DFT results

compound; symmetry; functional; remark; magnetic moment per formula unit [μB]
CsScSe2 (cesium scandium selenide); C2/c, monoclinic; r2SCAN+rVV10; -; 0.00
Heusler MnRh2Sn; Fm-3m; r2SCAN+rVV10; other calculations of this phase find no net moment; 5.04
AgNaVF6 (silver sodium vanadium fluoride); F-43m, cubic; HSE06; another spin order may be lower; 1.00
K6MnCl8 (potassium manganese chloride); Fm-3m, cubic; PBE; another spin order may be lower; 5.00
ZrNb2O5 (zirconium niobium oxide); R-3, rhombohedral; r2SCAN; the magnetic order is undecided; 0.20
Hf-Mn-Al compound Hf2Mn2Al3; P6/mmm, hexagonal; LDA; not the ground state; 3.37
YCu3O6 (yttrium copper oxide); P-3m1, trigonal; r2SCAN; -; 0.00
ZrNi2Si2; I4/mmm; r2SCAN; -; 0.00
BeAl4GeN6; P2_1, monoclinic; HSEsol; -; 0.00
Eu3Ni2Si (europium nickel silicide); Fd-3m, cubic; PBE+U; another spin order may be lower; 22.12
PI3; R-3, rhombohedral; r2SCAN+rVV10; -; 0.00
Ba12Sr4Ti15GeO48; Cm, monoclinic; r2SCANh; -; 0.00
olivine-type NaGdGeO4; -; r2SCAN+rVV10; the magnetic order is undecided; 0.00
Sc2Co21B6 (scandium cobalt boride); Fm-3m, cubic; PBE; -; 21.08
CrNb2O6 (chromium niobium oxide); P4_2/mnm, tetragonal; r2SCAN; -; 0.00
Sr2CaCd2; I4/mmm; PBEsol; -; 0.00
NdCuSn3; I4mm; PBEsol+SOC; not the ground state; 3.65
MgTe (magnesium telluride); P4_2/mnm, tetragonal; r2SCAN+rVV10; -; 0.00
LiHgZn3InS6; Pm, monoclinic; r2SCAN; -; 0.00
Y3Al; P63/mmc; r2SCAN; -; 1.38
Ir-Co-Ni compound Ir10CoNi; I4/mmm, tetragonal; PBEsol+SOC; another spin order may be lower; 2.00
Mo-Mn-Ir compound Mo3Mn8Ir; P3m1, trigonal; r2SCAN; -; 0.00
BaGd2O4; Pnma; r2SCAN; -; 0.00
Nb-Re compound Nb3Re; Immm, orthorhombic; PBEsol; -; 0.00
MgBeTe2 (magnesium beryllium telluride); I-42d, tetragonal; r2SCAN; -; 0.00
Ba2OS; R-3m, rhombohedral; r2SCAN+rVV10; -; 0.00
RbIBr2; I4/mcm, tetragonal; r2SCAN+rVV10; -; 0.00
GeIr2O6; P-421m; r2SCAN; -; 0.00
Zr3N (zirconium nitride); P6_3/mmc, hexagonal; r2SCAN; -; 0.00
LuScSb2; R-3m; r2SCAN; -; 0.00
U2TiC2 (uranium titanium carbide); C2, monoclinic; r2SCAN; the magnetic order is undecided; 0.02
Sc3AlN4 (scandium aluminum nitride); P6_3mc, hexagonal; r2SCAN; -; 0.00